First-principles data

In3GaS4 (P21/m) by r²SCAN+rVV10 → density 4.89 g/cm³, energy above competing phases 24 meV/atom, cohesive energy 3.61 eV/atom
CoO<sub>8</sub>Pt<sub>3</sub> (R-3m) by r²SCAN+rVV10 → energy above hull 98 meV/atom, cohesive energy 4.54 eV/atom, density 9.42 g/cm³, formation energy with spin-orbit coupling -0.718 eV/atom
Ni<sub>5</sub>Re (P-62m) by PBEsol → bulk modulus 269 GPa
Sm5Si3C (P63/mcm) by r2SCAN → unscreened plasma energy of free electrons 1.73 eV, least unscreened plasma energy over polarisations 1.03 eV, lowest plasmon 14.25 eV, sunlight absorbed by an opaque piece 54 %, daylight through a 10 nm film 30 %, width of hyperbolic range 0.00 eV
GaGeSr (P6<sub>3</sub>/mmc) by r2SCAN → electrons per atom (filled shells, Ge 4p) 3.3, band centre from the Fermi level (filled shells, Ge 4p) -2.83 eV
La4Ir2Au5 (P2/m) by r2SCAN → plasma frequency 2.71 eV, rms Fermi velocity 3.81 ×10⁵ m/s, resistivity times mean free path 28.3 ×10⁻¹⁶ Ω m², lowest plasma frequency 2.04 eV, highest plasma frequency 3.38 eV, resistivity times mean free path along best axis 21.8 ×10⁻¹⁶ Ω m²
NaB3O5 (Pna21) by r2SCAN → hole mass (along c) 8.3 m_e, hole mass (along b) 28 m_e, hole mass (along a) 33 m_e
BiSc<sub>3</sub>Te<sub>2</sub> (I4/mmm) by r²SCAN+rVV10 → unscreened plasma energy of free electrons 4.38 eV, lowest plasmon 16.22 eV, sunlight absorbed by an opaque piece 58 %, daylight through a 10 nm film 49 %, width of hyperbolic range 0.00 eV, mean interband ε2 from 800 to 2500 nm 6.0
ZnAlON (Pmc21) by r2SCAN → bulk over shear modulus 2.17, longitudinal sound speed 7.77 km/s, transverse sound speed 4.15 km/s, mean sound speed 4.64 km/s, Debye temperature 620 K, minimum lattice thermal conductivity 1.8 W/(m K)
IrSbTe (P213) by r²SCAN+D4 → calculated band gap 0.89 eV
Bi<sub>2</sub>Pb<sub>5</sub>Po<sub>2</sub>S<sub>6</sub> (P-3m1) by r²SCAN+rVV10 → volume 28.4 Å³/atom
cubic mercury(II) telluride (F-43m) by optB88-vdW → elastic constant C33 44.3 GPa, elastic constant C44 17.1 GPa, elastic constant C66 17.1 GPa [experiment: C44 = 21.16 GPa (single crystal, 290 K, ultrasonic)]
Al<sub>5</sub>La<sub>2</sub>Zn<sub>3</sub> (Ibam) by r2SCAN → permittivity at 633 nm (ε1) 0.85, permittivity at 633 nm (ε2) 29
As<sub>2</sub>Cs<sub>4</sub>MnS<sub>8</sub> (P-1), (010)-oriented surface, terminated by Cs over 2 S by r²SCAN+rVV10 → moment within spheres of topmost atoms (Mn) 4.37 μB
CrNiRh6 (P4/mmm) by r2SCAN → bulk modulus 242 GPa
Pm-3m BaSnO<sub>3</sub>(100)/C2/m Al<sub>2</sub>O<sub>3</sub>(100) heterointerface by r²SCAN+rVV10 with HSE06 band edges → valence offset (film less substrate) 0.36 eV, conduction offset (film less substrate) -3.69 eV
Sn<sub>4</sub>Sr (R-3m), ISPIN = 1 by r²SCAN+rVV10 → density 5.51 g/cm³, cohesive energy 3.51 eV/atom, states at Fermi level 0.059 per eV per atom
ZrTiV3Ir (R3m) by HSE03 → volume 15.5 Å³/atom
glassy 62Ta<sub>2</sub>O<sub>5</sub>·38La<sub>2</sub>O<sub>3</sub> by r²SCAN+rVV10 (remark: a learned potential made the glass) → Cahill-Pohl minimum thermal conductivity at 300 K 0.74 W/(m K), Cahill-Pohl minimum thermal conductivity at high temperature 0.80 W/(m K), longitudinal speed of sound 4.15 km/s, transverse speed of sound 2.13 km/s
P6<sub>3</sub>/mmc Co(10-10)/P6<sub>3</sub>/mmc Os(10-11) interface, coincidence cell 3 by r²SCAN+rVV10 → work of separation 5.27 J/m², shortest distance across 2.36 Å, contact potential -0.605 eV
CoFeMg<sub>14</sub>O<sub>16</sub> (P4/mmm) by r²SCAN+U → vibrational free energy (50 K) 72 meV/atom, vibrational free energy (100 K) 71 meV/atom, vibrational free energy (200 K) 67 meV/atom, vibrational free energy (298 K) 55 meV/atom, vibrational free energy (600 K) -15 meV/atom, vibrational free energy (1000 K) -164 meV/atom
STe<sub>2</sub>Y (Cmcm) by r²SCAN+rVV10 → unscreened plasma energy of free electrons 6.76 eV, least unscreened plasma energy over polarisations 0.30 eV, lowest plasmon 16.95 eV, plasmonic quality −ε1/ε2 at 633 nm 1.8, sunlight absorbed by an opaque piece 38 %
A15 V3Ir (Pm-3n) by r²SCANh → Debye temperature 522 K [experiment: Debye temperature = 445 K (A15)]
Ti6Sn2C (Fm-3m) by r2SCAN → states at Fermi level with spin-orbit coupling 0.34 per eV per atom